formula & space group & system & theory & result \\
\hline
ZnLa$_{3}$Mg$_{2}$ & Cmmm & - & optB88-vdW & electronic density of states near the Fermi level (within about 0.2 eV) 1.032 states/eV per atom \\
NiCuPt & P3m1 & - & AM05 & electronic density of states near the Fermi level (within about 0.2 eV) 1.271 states/eV per atom; spin polarization near E$_{F}$ -44.45 %; highest spin moment of any atom 0.662 μ_B \\
MgTi2B6 & P6/mmm & - & DFT-PBEsol & electronic density of states near the Fermi level (within about 0.2 eV) 0.201 states/eV per atom; Voigt–Reuss–Hill shear modulus 220.4 GPa; E$_{VRH}$ 498.0 GPa; single-crystal elastic constant C11 591.1 GPa; single-crystal elastic constant C12 74.57 GPa; single-crystal elastic constant C13 73.22 GPa \\
ScZrIn & I4mm & - & HSE12 & electronic density of states near the Fermi level (within about 0.2 eV) 0.437 states/eV per atom; Fermi velocity averaged over the Fermi surface 5.139 10⁵ m/s \\
Ni$_{2}$SrGe & R$\bar{3}$m & - & DFT-PBEsol & electronic density of states near the Fermi level (within about 0.2 eV) 0.631 states/eV per atom; Fermi velocity averaged over the Fermi surface 4.894 10⁵ m/s; Voigt–Reuss–Hill shear modulus 35.73 GPa; E$_{VRH}$ 93.25 GPa; single-crystal elastic constant C11 193.5 GPa; single-crystal elastic constant C12 76.97 GPa \\
Co2PtCu & P4mm & - & DFT-PBEsol & electronic density of states near the Fermi level (within about 0.2 eV) 0.884 states/eV per atom; Fermi velocity averaged over the Fermi surface 3.458 10⁵ m/s; spin polarization near E$_{F}$ -53.95 %; highest spin moment of any atom 1.702 μ_B; MAE per atom (> 0 for easy axis) -0.036 meV per atom; magnetocrystalline anisotropy energy density (positive for an easy axis) -0.481 MJ/m³ \\
Pt$_{3}$TeS$_{5}$ & Cm & ε = +3% along [010], all other strain components zero & rVV10 & electronic density of states near the Fermi level (within about 0.2 eV) 0.134 states/eV per atom; strain energy 9.556 meV per atom; axial stress under uniaxial loading (tensile positive) 4.824 GPa \\
YNiB2 & Amm2 & at 2 GPa & DFT-PBEsol & electronic density of states near the Fermi level (within about 0.2 eV) 0.673 states/eV per atom; Fermi velocity averaged over the Fermi surface 2.592 10⁵ m/s \\